Simulation summary

DFT (r2SCAN) predicts that Ti8Nb2CrSb5 (No. 97) has an unsigned on-site spin magnetic moment (Ti, w/ SOC) of 0.29 μB and an unsigned on-site spin magnetic moment (Cr, w/ SOC) of 2.64 μB.
DFT (r2SCAN) gives Ni8Pt2Si (No. 12) an unsigned on-site spin magnetic moment (Pt, w/ SOC) of 0.24 μB and a spin contribution to the total magnetic moment with SOC of 4.57 μB per formula unit.
r2SCAN+U predicts that Ac2FeInO6 (C2/m) has an unsigned on-site spin magnetic moment (Fe, w/ SOC) of 4.00 μB.
DFT (r2SCAN) predicts that Hf5Zr5Sb6 (Amm2) has an unsigned on-site spin magnetic moment (Zr, w/ SOC) of 0.20 μB and a spin contribution to the total magnetic moment with SOC of 2.02 μB per formula unit.
r2SCAN+rVV10 gives Ra2NpS6 (P42/nmc) an unsigned on-site spin magnetic moment (Np, w/ SOC) of 2.79 μB and a spin contribution to the total magnetic moment with SOC of 2.87 μB per formula unit.
DFT (r2SCAN) predicts that Tl2CuZnF6 (I4/mmm) has an unsigned on-site spin magnetic moment (Cu, w/ SOC) of 0.76 μB.
DFT (r2SCAN) gives Ti8VSb2 (Immm) an unsigned on-site spin magnetic moment (V, w/ SOC) of 0.51 μB.
r2SCAN+U+rVV10 predicts that Cs3Mn2SnBr9 (P-3m1) has an unsigned on-site spin magnetic moment (Mn, w/ SOC) of 4.52 μB.
DFT (r2SCAN) gives VPdPt2 (No. 139) an unsigned on-site spin magnetic moment (V, w/ SOC) of 1.38 μB.
DFT (r2SCAN) gives CaMgAmNbO6 (No. 7) an unsigned on-site spin magnetic moment (Am, w/ SOC) of 5.19 μB and a spin contribution to the total magnetic moment with SOC of 5.84 μB per formula unit.
DFT (r2SCAN) gives Sr2LaPtO6 (No. 14) an unsigned on-site spin magnetic moment (Pt, w/ SOC) of 0.21 μB and a spin contribution to the total magnetic moment with SOC of 0.57 μB per formula unit.
r2SCAN+U predicts that Fr2Cu3SnF12 (No. 166) has an unsigned on-site spin magnetic moment (Cu, w/ SOC) of 0.80 μB and a spin contribution to the total magnetic moment with SOC of 1.00 μB per formula unit.
DFT (r2SCAN) gives KAm2F8 (No. 12) an unsigned on-site spin magnetic moment (Am, w/ SOC) of 4.82 μB and a spin contribution to the total magnetic moment with SOC of 10.64 μB per formula unit.
r2SCAN+U gives InGaUCl6 (No. 163) an unsigned on-site spin magnetic moment (U, w/ SOC) of 1.78 μB and a spin contribution to the total magnetic moment with SOC of 1.90 μB per formula unit.
DFT (r2SCAN) predicts that AgBi2F8 (No. 12) has an unsigned on-site spin magnetic moment (Ag, w/ SOC) of 0.55 μB.
DFT (r2SCAN) gives Tl2PdF8 (No. 12) an unsigned on-site spin magnetic moment (Pd, w/ SOC) of 1.33 μB.